Calculated properties

| crystal | space group | theory | remark | result |
|---|---|---|---|---|
| Ac2CoSi3 | #69 | DFT-r2SCAN | - | conventional cell volume 1110 Å³; number of atoms in the cell 48; volume per atom 23.12 Å³ |
| Bi6Se2Te7 | #12 | r2SCAN+D3(BJ) | - | unit-cell volume (Z = 2) 1014 Å³; volume per atom 33.80 Å³ |
| Ga3As2P | #119 | r2SCAN+rVV10 | - | volume of the conventional unit cell (Z = 2) 259.9 Å³ |
| Nb2CuCS2 | #156 | LAK | - | volume of the unit cell (Z = 1) 92.45 Å³ |
| TaNb2Mo3 | P2/m | DFT-PBEsol | - | unit-cell volume 97.81 Å³; number of atoms in the cell 6; volume per atom 16.30 Å³ |
| AlSnBi | #107 | r2SCAN+rVV10 | - | unit-cell volume 157.0 Å³; number of atoms in the cell 6 |
| Sn2SiGe3 | #156 | DFT-r2SCAN | - | unit cell volume 157.5 Å³; number of formula units Z 1 |
| Sr2ZnCd3Al2Si2 | C2 | PET-OMAD-S (machine-learned potential) | - | conventional cell volume 431.9 Å³; number of formula units Z 2; volume per atom 21.59 Å³ |
| Zr4V4Al3Ga | #38 | HSE12+SOC | - | unit cell volume 415.9 Å³; number of formula units Z 2; volume per atom 17.33 Å³ |
| KLiInBr3 | P21/m | r2SCAN+rVV10 | - | unit cell volume 398.3 Å³; number of formula units Z 2 |
| W2RuCo3 | #166 | DFT-PBEsol | - | conventional cell volume (hexagonal axes) 222.8 Å³; number of formula units Z 3; volume per atom 12.38 Å³ |
| Zr2Ni7 | Fmmm | DFT-r2SCAN | - | unit cell volume (Z = 4) 456.1 Å³; volume per atom 12.67 Å³ |
| Y5Sb3 | #193 | DFT-r2SCAN | - | unit cell volume (Z = 2) 442.6 Å³ |
| Zr4TlC3 | #166 | DFT-r2SCAN | - | volume of the conventional unit cell (hexagonal axes, Z = 3) 378.7 Å³ |
| Na2LiPS4 | #111 | DFT-HSE06 | - | volume of the unit cell 278.4 Å³; number of atoms in the cell 8; volume per atom 34.80 Å³ |
| NbMo3Fe4Si3P | #6 | DFT-r2SCAN | - | cell volume V 156.5 Å³; number of atoms in the cell 12; volume per atom 13.04 Å³ |
| PdAgO2 | #166 | MACE-MPA-0 (machine-learned potential) | - | volume of the unit cell (hexagonal axes) 170.2 Å³; number of atoms in the cell 12 |
| Sc2Ir2B | #74 | DFT-r2SCAN | - | volume of the unit cell 1454 Å³; number of formula units Z 20 |
| Ta3Fe2Cu | #123 | DFT-PBEsol | - | cell volume V 85.36 Å³; number of formula units Z 1 |
| CsCl-type GdRh | - | DFT-r2SCAN | - | unit cell volume (2 atoms) 41.28 Å³ |
| Rb3CaMg2Br9 | #164 | r2SCAN+rVV10 | - | conventional cell volume (15 atoms) 472.2 Å³ |
| AgCd2GaSe4 | #42 | DFT-HSE06 | - | cell volume (Z = 4) 865.3 Å³ |
| LaRu3Pb2 | P6/mmm | DFT-PBE | - | conventional cell volume 128.9 Å³; number of atoms in the cell 6; volume per atom 21.49 Å³ |
| ScTa2N3 | P63/mmc | DFT-r2SCAN | - | unit-cell volume 128.6 Å³; number of formula units Z 2; volume per atom 10.72 Å³ |
| Gd7Pt3 | #186 | DFT-r2SCAN | - | unit cell volume (Z = 2) 551.0 Å³ |
| BeIn2I4 | #4 | r2SCAN+rVV10 | - | conventional cell volume 505.7 Å³; number of atoms in the cell 14 |
| Mg2Cd3Te5 | R3m | DFT-r2SCAN | - | unit cell volume (hexagonal axes) 1039 Å³; number of atoms in the cell 30 |
| ScPd5Sn | #123 | r2SCAN+rVV10 | - | unit cell volume (Z = 1) 118.2 Å³ |
| GaP | #187 | DFT-PBEsol | - | volume of the unit cell 34.09 Å³; number of atoms in the cell 2 |
| CdPbF6 | #148 | DFT-r2SCAN | doubtful: two programs disagree under PBEsol | unit-cell volume (hexagonal axes) 374.5 Å³; number of atoms in the cell 24 |
| Dy2CuGe4O12 | #2 | DFT-r2SCAN | - | cell volume 250.4 Å³; number of atoms in the cell 19 |
| Cu2ZnSnS4 | Pmc21 | PET-OMat-S+D3(BJ) (machine-learned potential) | - | unit-cell volume 313.4 Å³; number of formula units Z 2 |